r2SCAN with HSE06 band edges gives a Cd vacancy (V_Cd) in ordered Cd₀.₁₂₅Zn₀.₈₇₅Se in F-43m (remark: further charges may be stable) a number of unpaired electrons per defect of charge +2 of 0.00, a number of unpaired electrons per defect of charge -1 of 1 and a number of unpaired electrons per defect of charge -2 of 0.00. r2SCAN with HSE06 band edges gives interstitial O in Y3InO6 in R-3 a number of unpaired electrons per defect of charge +2 of 0.00, a number of unpaired electrons per defect of charge +1 of 1, a number of unpaired electrons per defect of charge 0 of 0.00 and a number of unpaired electrons per defect of charge -2 of 0.00. r2SCAN with HSE06 band edges predicts that Ca on the Ge site (Ca_Ge) in CaGeO₃ in I4₁/a (4b (0, 0.25, 0.62)) (remark: further charges may be stable) has a number of unpaired electrons per defect of charge -1 of 1 and a number of unpaired electrons per defect of charge -2 of 0.00. r2SCAN with HSE06 band edges gives N on Al's site in Al6C3N2 in R-3m (site 6c at 0 0 0.19) (remark: further charges may be stable) a number of unpaired electrons per defect of charge +1 of 1. r2SCAN with HSE06 band edges predicts that Cr on V's site in LaVO4 in P21/c has a number of unpaired electrons per defect of charge +1 of 0.00, a number of unpaired electrons per defect of charge 0 of 1 and a number of unpaired electrons per defect of charge -1 of 2. r2SCAN+rVV10 with HSE06 band edges gives Zr substituting for Y (Zr_Y) in RbYS₂ in R-3m (remark: further charges may be stable) a number of unpaired electrons per defect of charge +1 of 0.00 and a number of unpaired electrons per defect of charge 0 of 1. r2SCAN with HSE06 band edges gives Cl on O's site in MgSeO4 in Cmcm (site 8f at 0 0.24 0.04) a number of unpaired electrons per defect of charge +1 of 0.00, a number of unpaired electrons per defect of charge 0 of 1 and a number of unpaired electrons per defect of charge -1 of 0.00. r2SCAN with HSE06 band edges gives Cl substituting for O (Cl_O) in ZnMo₂O₇ in P2₁ (on the 2a site, fractional coordinates 0.25, 0.79, 0.41) a number of unpaired electrons per defect of charge +1 of 0.00 and a number of unpaired electrons per defect of charge 0 of 1. r2SCAN with HSE06 band edges gives Zn on the N site (Zn_N) in Zn₂VN₃ in Cmc2₁ (on the 4a site, fractional coordinates 0, 0.35, 0.85) (remark: further charges may be stable) a number of unpaired electrons per defect of charge +3 of 0.00, a number of unpaired electrons per defect of charge +2 of 1 and a number of unpaired electrons per defect of charge +1 of 2. r2SCAN with HSE06 band edges gives a Mg self-interstitial (Mgᵢ) in CaMgSe₂ in R-3m (remark: further charges may be stable) a number of unpaired electrons per defect of charge +2 of 0.00, a number of unpaired electrons per defect of charge +1 of 1 and a number of unpaired electrons per defect of charge 0 of 0.00. r2SCAN with HSE06 band edges gives Al substituting for Si (Al_Si) in monoclinic Sr₂SiO₄ a number of unpaired electrons per defect of charge +2 of 1, a number of unpaired electrons per defect of charge +1 of 0.00, a number of unpaired electrons per defect of charge 0 of 1 and a number of unpaired electrons per defect of charge -1 of 0.00. r2SCAN with HSE06 band edges gives N on the Al site (N_Al) in chalcopyrite Ga₀.₅Al₀.₅N a number of unpaired electrons per defect of charge +2 of 0.00, a number of unpaired electrons per defect of charge +1 of 1, a number of unpaired electrons per defect of charge 0 of 0.00, a number of unpaired electrons per defect of charge -1 of 1 and a number of unpaired electrons per defect of charge -2 of 0.00. r2SCAN with HSE06 band edges gives N substituting for O (N_O) in K2NiF4-type Ca₂SiO₄ (4c position, (x, y, z) = (0, 0.5, 0)) a number of unpaired electrons per defect of charge +1 of 2, a number of unpaired electrons per defect of charge 0 of 1 and a number of unpaired electrons per defect of charge -1 of 0.00. r2SCAN with HSE06 band edges gives Si on the Zn site (Si_Zn) in wurtzite-kesterite Cu₂ZnSiS₄ (remark: further charges may be stable) a number of unpaired electrons per defect of charge +2 of 0.00, a number of unpaired electrons per defect of charge 0 of 0.00, a number of unpaired electrons per defect of charge -2 of 0.00 and a number of unpaired electrons per defect of charge -3 of 1. r2SCAN with HSE06 band edges gives an Al vacancy (V_Al) in La₃MgAlS₇ in P6₃ (remark: further charges may be stable) a number of unpaired electrons per defect of charge +3 of 0.00, a number of unpaired electrons per defect of charge +2 of 1, a number of unpaired electrons per defect of charge +1 of 0.00, a number of unpaired electrons per defect of charge -1 of 0.00 and a number of unpaired electrons per defect of charge -3 of 0.00. r2SCAN with HSE06 band edges gives C substituting for O (C_O) in PbB₄O₇ in Pmn2₁ (4b (0.22, 0.87, 0.32)) (remark: further charges may be stable) a number of unpaired electrons per defect of charge +4 of 0.00, a number of unpaired electrons per defect of charge +2 of 0.00, a number of unpaired electrons per defect of charge 0 of 0.00, a number of unpaired electrons per defect of charge -1 of 1 and a number of unpaired electrons per defect of charge -2 of 0.00.